First-principles data

MgPdPt2O6 (space group Cmmm, orthorhombic), nitrogen-for-oxygen substitution (NO), Wyckoff 8p, x = 0.21, y = 0.37, z = 0, μi fixed by the competing phases the host would decompose into; r²SCAN with HSE06 band edges; defect formation energy with EF halfway between the VBM and CBM 2.58 eV
Pd7In (space group I4/mmm, tetragonal); HSE06; lowest Γ-point phonon frequency excluding acoustic modes (imaginary reported as negative) 91.40 cm⁻¹
TaRu7 (space group P-6m2, hexagonal); Ziman's formula (on r²SCAN's electron-phonon coupling, with PBEsol's spin-orbit correction); r2SCAN phonon-limited temperature coefficient of resistivity α at 300 K with any correction for spin-orbit coupling 0.371 % per K
ordered Rb1.5K1.5Bi (space group P3m1, trigonal); r²SCAN+rVV10; electron occupation of the 6p subshell per bismuth atom 4.7; barycentre of the filled part of the Bi 6p band referenced to the valence band edge Ev -0.37 eV
Cu3Ni4ZrO12 (space group Im-3); r²SCAN+DMFT at 600 K, paramagnetic; maximum DMFT instantaneous local moment √⟨m_z²⟩ 1.27 μ_B; largest dynamically screened local magnetic moment along a single axis in the paramagnetic phase (DMFT) 0.51 μ_B; charge gap of the paramagnetic DMFT solution 0.0 eV
BeHgS2 (space group R3m); r2SCAN; lowest Γ-point phonon frequency excluding acoustic modes (imaginary reported as negative) 55.68 cm⁻¹
Sc4RhPt3 (space group P4/mmm, tetragonal); r2SCAN; unscreened intraband plasma energy 6.76 eV; position of the lowest plasmon resonance 12.00 eV; −Re(ε)/Im(ε) at a wavelength of 633 nm 1.0; solar absorptivity of the opaque material 35 %; luminous transmittance T_lum for a 10 nm thin film 57 %; spectral extent of optical hyperbolicity 0.00 eV
VGa2Al8 (space group C2/m); r2SCAN; ⟨q_Bader⟩(V) 0.31 e; ⟨q_Bader⟩(Ga) -0.85 e; ⟨q_Bader⟩(Al) 0.17 e
Bi6CuZr6S19Cl5 (space group Pmn21, orthorhombic); r²SCAN+rVV10; crystallographic density Dx 4.92 g/cm3; energy relative to the most stable decomposition products 44 meV atom⁻¹; cohesive energy 4.46 eV/atom
YNi3Al2 (space group Cmmm, orthorhombic); PBEsol; ρ(300 K) 16.2 μΩ-cm
ordered Cs1.5Na0.5RuO4 (space group P-3m1, trigonal); r2SCAN; largest site-resolved magnetic moment 0.78 μ_B; magnetization 0.00 T; ferromagnetic stabilization energy relative to the lowest competing magnetic order -3 meV per magnetic atom
Cu2CdCl4 (space group P-42m, tetragonal); r2SCAN; electric field gradient Vzz at Cu 0.35 ×10²¹ V/m²; electric field gradient asymmetry η at the copper nucleus 0.80; size of the Cu NMR quadrupolar coupling CQ 1.88 MHz; highest Cu NQR frequency 1.04 MHz; electric field gradient Vzz at Cd -2.29 ×10²¹ V/m²; electric field gradient asymmetry η at the cadmium nucleus 0.00